TlFeNpO₆ [P-31c, trigonal] by r2SCAN => formation energy -2.0 eV/atom
Fr₄CdAs₂ [R-3m, rhombohedral] by r²SCAN+rVV10 => formation energy -0.5 eV/atom
Pb₃In₂Br₈ [C2/m, monoclinic] by r²SCAN+rVV10 => formation energy -0.9 eV/atom
KPb(CO₃)₂ [C2/c, monoclinic] by r2SCAN => formation energy -1.5 eV/atom
TaMoRu₄Rh₂ [P4/mmm, tetragonal] by r2SCAN => formation energy -0.2 eV/atom
Ag₂SnSbSe₄ [I4/mmm, tetragonal] by r²SCAN+rVV10 => formation energy -0.2 eV/atom
ordered Mg₀.₂Cd₀.₆Zn₀.₂Te [R3m, rhombohedral] by PET-OMat-S (machine-learned potential) => formation energy -0.5 eV/atom
Li₂La₂Pr₄Ga [I4/mmm, tetragonal] by PBEsol => formation energy -0.1 eV/atom